Cu₆ZnGa (P6̄m2) by SCAN+rVV10 => unit cell volume 93.90 Å³, number of formula units Z 1, volume per atom 11.74 Å³
La₂PdSi (Amm2) by PBEsol => unit cell volume 198.3 Å³, number of atoms in the cell 8
Ti₂TaMoSi₄ (Pmm2) by MS2 => unit cell volume (8 atoms) 118.7 Å³
PdGa₂O₃ (Cm) by r2SCAN => unit cell volume 1634 Å³, number of formula units Z 24
W (Im-3m) by CHGNet 0.3.0 (machine-learned potential) => unit cell volume 32.32 Å³, number of atoms in the cell 2
HfTiFe₂H₂ (Amm2) by PBE => unit cell volume 124.7 Å³, number of formula units Z 2
Sr₂Sc₂O₅ (Ima2) by r2SCAN => unit cell volume (Z = 4) 536.0 Å³
Ba₂AlTaO₆ (Fm3̄m) by r2SCAN => unit cell volume 507.2 Å³, number of formula units Z 4, volume per atom 12.68 Å³
TiPdSn (P6₃mc) by r2SCAN => unit cell volume (36 atoms) 700.9 Å³
In₆As₅Sb (P3m1) by GFN1-xTB (tight binding) => unit cell volume (12 atoms) 350.1 Å³
MgMoN2 (P63/mmc) by PET-OMat-S (machine-learned potential) => unit cell volume 78.42 Å³, number of atoms in the cell 8
NaLuCd₂Te₄ (P3̄m1) by r2SCAN => unit cell volume (Z = 1) 265.1 Å³, volume per atom 33.14 Å³
WPd₂ (Immm) by PET-OMAD-S (machine-learned potential) => unit cell volume 87.65 Å³, number of atoms in the cell 6
Cu2MgSiS4 (I-42m) by r2SCAN => unit cell volume 297.3 Å³, number of atoms in the cell 16, volume per atom 18.58 Å³
LaPdGeC (P4/nmm) by r2SCAN => unit cell volume (Z = 2) 147.4 Å³, volume per atom 18.43 Å³
ordered CdSe₀.₇₅S₀.₂₅ (P4̄3m) by r²SCAN+D4 => unit cell volume 222.0 Å³, number of atoms in the cell 8